When a Mg-on-Ca antisite defect in CaMg2N2 (calcium magnesium nitride) (space group P-3m1, No. 164) (in the growth that favours it most) is calculated with r2SCAN with HSE06 band edges, the energy of formation for net charge +1 with the electron chemical potential at the VBM is 0.94 eV and the energy of formation for net charge 0 with the electron chemical potential at the VBM is 0.95 eV.